[r2SCAN+rVV10] C5H12N2O (No. 15): cell volume V (Z = 4) = 599.2 Å³
[DFT-HSE06] NaZn2AlS4 (No. 121): cell volume V = 341.2 Å³, number of formula units Z = 2, volume per atom = 21.32 Å³